First-principles data

r²SCAN+rVV10 run on monoclinic MnKPSe5 (#12) finished: atomic volume = 26.8 Å3/atom
DFT-r2SCAN run on hexagonal Ga2CrTi6 (#189) finished: n(Ti 3d) per atom summed over filled states = 2.9, EF-referenced center of mass of the occupied Ti 3d partial DOS = -1.26 eV, n(Cr 3d) per atom summed over filled states = 5.1, EF-referenced center of mass of the occupied Cr 3d partial DOS = -2.03 eV, n(Ga 4s) per atom summed over filled states = 1.3, EF-referenced center of mass of the occupied Ga 4s partial DOS = -6.53 eV
r²SCAN + SOC run on rhombohedral Fe3C (iron carbide) (#167) finished: magnetocrystalline anisotropy constant = 1.08 MJ/m³, magnetocrystalline anisotropy energy = 0.091 meV per magnetic atom, anisotropy field Ba = 1.4 T, dimensionless magnetic hardness (κ) = 0.59, upper bound on (BH)_max = 788 kJ/m³, spin contribution to the magnetization = 1.99 T [experiment: Fe3C (Pnma): magnetic anisotropy constant 0.45 MJ/m³ (298 K), saturation magnetisation 1.24 T (293 K)]
DFT-HSE06 run on TiInAgS3, (010) slab, about 8 Å thick (on the ordered crystal's own axes), with Li for the outermost In finished: computed band-gap energy = 0.78 eV
DFT-r2SCAN run on Be2Cm2GeO7 (P-421m) finished: principal EFG component Vzz at the Be site = -0.45 ×10²¹ V/m², beryllium electric field gradient (EFG) asymmetry parameter = 0.64, magnitude of CQ(Be) = 0.578 MHz, highest-frequency Be NQR line = 0.308 MHz, principal EFG component Vzz at the Ge site = 1.45 ×10²¹ V/m², germanium electric field gradient (EFG) asymmetry parameter = 0.00
DFT-HSE06 run on monoclinic FeCaOTe (#11), +2% biaxial strain in the (001) plane, other dimensions held finished: computed band-gap energy = 2.53 eV
r²SCAN + SOC run on AgMg2GaSe4 (I-42m), holes finished: Seebeck coefficient (1e+18 cm⁻³ doping, 900 K) = 807 μV/K, Seebeck coefficient (1e+19 cm⁻³ doping, 900 K) = 609 μV/K, Seebeck coefficient (1e+20 cm⁻³ doping, 900 K) = 411 μV/K, Seebeck coefficient (1e+21 cm⁻³ doping, 900 K) = 217 μV/K
DFT-r2SCAN run on tetragonal Zn5PdIr2Mg2 (#127) finished: L* (CIELAB colour) = 76, CIE 1976 a* coordinate = 4, CIELAB b* = 9, CIELAB chroma C* = 10
r²SCAN+U run on tetragonal Mn2Ac2BaO7 (#139) finished: reflection dip wavelength λ_dip = 600 nm, reflectance at the dip = 8 %
DFT-HSE06 run on cubic Al7Cr (#225), neutral He(i), 32-atom cell, Al-rich (remark: doubtful: it includes the strain energy of another functional's geometry) finished: defect formation enthalpy ΔHf = 4.47 eV
r²SCAN+rVV10 run on trigonal Cd5O6H2 (#164) finished: energy above the hull (EAH) = 19 meV atom⁻¹, atomization energy per atom = 3.43 eV per atom, theoretical density = 7.17 g/cm^3
r²SCAN+rVV10 shifted to the HSE06 gap run on monoclinic K5H3Cl2 (#12) finished: long-wavelength limit of the optical refractive index n∞ = 1.56, electronic contribution to the dielectric constant = 2.44, refractive index at a wavelength of 589 nm = 1.59, double refraction at long wavelengths = 0.003, birefringence (λ = 589 nm) = 0.005, reciprocal dispersive power = 28
DFT-r2SCAN run on tetragonal HfAg2F6 (#136) finished: band gap pressure coefficient = -44.9 meV/GPa, computed hydrostatic deformation potential of the gap (dE_g/dlnV) = 2.15 eV, computed volume deformation potential of the minimum direct band gap = 2.15 eV, bulk modulus of elasticity = 47.8 GPa
DFT-r2SCAN run on cubic Cr5GaSe8 (#216), at 600 K finished: percentage ratio of third-order to harmonic forces under classical thermal sampling = 26, four-phonon scattering as a percentage of all scattering of heat-carrying phonons = 9, off-diagonal contribution to lattice thermal conductivity in percent = 5
DFT-r2SCAN run on tetragonal In4Pt3Ba (#123) finished: G-modulus = 25.4 GPa, E-modulus = 69.7 GPa, Poisson's ratio = 0.37, theoretical density = 10.5 g/cm^3, bulk modulus of elasticity = 89.8 GPa, AU = 0.20
DFT-r2SCAN run on orthorhombic Ga5Ir6Hf (#71) finished: mean net atomic charge of Hf from Bader analysis = 1.85 e, mean net atomic charge of Ir from Bader analysis = -0.98 e, mean net atomic charge of Ga from Bader analysis = 0.80 e
DFT-r2SCAN run on orthorhombic SnPd3La4 (#25) finished: ωp = 2.81 eV, RMS Fermi velocity = 3.53 ×10⁵ m/s, ρλ = 23.4 ×10⁻¹⁶ Ω m², smallest intraband plasma frequency = 1.58 eV, ωp,max = 3.55 eV, product of bulk resistivity and mean free path (ρ0λ) along the optimal axis = 15.2 ×10⁻¹⁶ Ω m²
rev-vdW-DF2 run on monoclinic Bi4SnS7 (#8), on the lattice of GeBi4S7 finished: computed band-gap energy = 0.31 eV
DFT-r2SCAN run on cubic LaCa3P3 (#198), at 600 K finished: percentage ratio of third-order to harmonic forces under classical thermal sampling = 23, four-phonon scattering as a percentage of all scattering of heat-carrying phonons = 11, off-diagonal contribution to lattice thermal conductivity in percent = 30
DFT-r2SCAN run on orthorhombic Pd5Ba2Si4 (#69) finished: absorption cross section per unit volume of a small sphere in water from 400 to 700 nm = 29 μm²/μm³, absorption cross section per unit volume of a small sphere in water from 700 to 1350 nm = 8.3 μm²/μm³
DFT-r2SCAN run on trigonal AlGa2Pt2 (#164) finished: n(Pt 5d) per atom summed over filled states = 9.0, EF-referenced center of mass of the occupied Pt 5d partial DOS = -4.29 eV, n(Ga 4s) per atom summed over filled states = 1.0, EF-referenced center of mass of the occupied Ga 4s partial DOS = -7.50 eV, n(Ga 4p) per atom summed over filled states = 2.1, EF-referenced center of mass of the occupied Ga 4p partial DOS = -4.35 eV
DFT-r2SCAN run on Pd6PtAu2 (C2/m) finished: incompressibility = 185 GPa
DFT-r2SCAN run on tetragonal Sn4Pd3NiCa2 (#115) finished: absorption cross section per unit volume of a small sphere in water from 400 to 700 nm = 34 μm²/μm³, absorption cross section per unit volume of a small sphere in water from 700 to 1350 nm = 4.6 μm²/μm³
r²SCAN+rVV10 run on hexagonal Sn4Pd6Sr (#187), (0001) surface plane finished: surface energy γ = 1.24 J m⁻²